Computed values

r2SCAN+U and HSE06 gives ferric metaphosphate [Cc] an elastic constant (C44) of 46.6 GPa, an elastic constant (C55) of 51.7 GPa, an elastic constant (C66) of 63.0 GPa, an elastic constant (C15) of -16.8 GPa, an elastic constant (C25) of -1.6 GPa and an elastic constant (C35) of 1.1 GPa.

DFT-r2SCAN gives a MoIr3 contact on Cd2SeTe (001) an interface energy of 1.75 J/m².

DFT-HSE06 gives V_Ga–Hf_In in indium gallium zinc oxide [P2/m] (an ordered alloy) (remark: Hf_In–v_Ga can rearrange into a lower defect; shallow levels aren't counted) a lowest stable charge of -2 e.

DFT-PBEsol predicts that CdZn3Te3S [Amm2] has a bulk modulus of 53 GPa.

r2SCAN+rVV10 gives the (01-18) surface plane of GeSbTe3 [R3m] a surface energy of 0.34 J/m2.

r2SCAN+U gives Ba2SrFe2O6 (barium strontium iron oxide) [I4/mmm] a largest spin moment within a sphere of 3.75 μB.

r2SCAN+U predicts that KCrMo2O8 (potassium chromium molybdenum oxide) [P-3m1] has a nearest neighbours (Mo–O) of 1.72 Å, a nearest neighbours (Cr–O) of 1.96 Å and a nearest neighbours (K–O) of 2.83 Å.

DFT-r2SCAN predicts that the Ca-Rh-In compound CaRh2In2 [P4/mbm] has a field gradient Vzz (In) of -6.97 ×10²¹ V/m², a field gradient's asymmetry (In) of 0.59, a quadrupole coupling size (In) of 130 MHz and a highest NQR line (In) of 21.1 MHz.

DFT-PBEsol gives HfRhP (hafnium rhodium phosphide) [F-43m] a formation energy of -1.02 eV/atom.

DFT-r2SCAN gives Ca2NiN2 (calcium nickel nitride) [I4/mmm] (at 600 K) a cubic forces at classical thermal displacements percent of harmonic of 27, a four phonon percent of heat carrying phonons scattering of 14 and a tunnelling percent of conductivity of 4.

vdW-DF3-opt1 gives silicon ditelluride [Ibam] (+0.75% biaxial strain in the (001) plane) (remark: without LO-TO splitting) a highest zone-center phonon of 393 cm-1.

DFT-r2SCAN predicts that double perovskite Sr2LuNbO6 has a formation energy of -3.40 eV/atom.

DFT-r2SCAN gives HfCrB4 (hafnium chromium boride) [Cmmm] a bulk modulus of 257 GPa.

r2SCAN+rVV10 gives Ba7Sb3O2 [I4/mmm] (remark: metallic, and in good metals electrons carry most of the heat) a bulk over shear modulus of 1.97, a longitudinal sound speed of 3.50 km/s, a transverse sound speed of 1.93 km/s, a mean sound speed of 2.15 km/s, a Debye temperature of 197 K and a minimum lattice thermal conductivity of 0.39 W/(m K).

Experiment gives Mn4N (Pm-3m) an ordered moment of 3.85 μB (ε, for Mn, 77 K, corner site Mn I (0,0,0), neutron diffraction). DFT-r2SCAN gives tetramanganese nitride [Pm-3m] a density of states within about 0.4 eV of the Fermi level of 0.894 states/eV per atom, a spin polarisation near the Fermi level of 37.93 % and a largest spin moment on one atom of 3.399 μB.

r2SCAN+rVV10 with HSE06 band edges predicts that Fm-3m Co2MnGe(110) on Pnma YScO3(001) (remark: this method failed a lab check: a barrier's change between two metals on one substrate) has an electron barrier of 3.02 eV and a hole barrier of 3.29 eV.

r2SCAN+rVV10 gives Cs3Pu3SbSe8 [R-3m] a states at the Fermi level of 0.65 per eV per atom.

r2SCAN+rVV10 shifted to the HSE06 gap gives K3Sm2ErTe6 [C2/m] a refractive index at 589 nm (perpendicular to the ab plane) of 2.59, a refractive index at 589 nm (along b) of 2.92 and a refractive index at 589 nm (along a) of 2.92.

r2SCAN + spin-orbit coupling predicts that the Zr-Fe-Ga compound ZrFe4Ga [F-43m] has an orbital moments (spins along a, Zr) of -0.018 μB and an orbital moments (spins along a, Fe) of 0.043 μB.

DFT-r2SCAN predicts that YNi5Si2 [Immm] has a colour CIELAB (L*) of 80, a colour CIELAB (a*) of 3, a colour CIELAB (b*) of 6 and a colour CIELAB (C*) of 6.

DFT-HSE06 gives YRhN2 [R-3m] a calculated band gap of 2.32 eV.

DFT-r2SCAN gives Sr2Ru3O10 (strontium ruthenium oxide) [P-1] an elastic constant (C24) of -0.8 GPa, an elastic constant (C25) of 2.3 GPa, an elastic constant (C26) of -6.9 GPa, an elastic constant (C34) of 40.0 GPa, an elastic constant (C35) of 1.7 GPa and an elastic constant (C36) of -3.6 GPa.

r2SCAN shifted to the HSE06 gap gives CsCuInP6O18 [P-1] an onset of direct absorption at 1 per μm of 5.46 eV, a calculated onset above band gap of 0.96 eV, an onset of direct absorption at 10 per μm of 9.82 eV, a direct absorption at 589 nm of 0.00 per μm and an efficiency of an ideal solar cell 0.5 μm thick by direct absorption of 0.0 %.

DFT-r2SCAN predicts that TbRu4P12 [Im-3] has a bulk modulus of 176 GPa.